Rb2OsBr6 (Fm-3m, #225)
functional: DFT (r2SCAN)
volume of the conventional unit cell (Z = 4): 1156 Å³

Na3TaO4 (C2/c, #15)
functional: DFT (r2SCAN)
volume of the conventional unit cell: 766.7 Å³
number of formula units Z: 8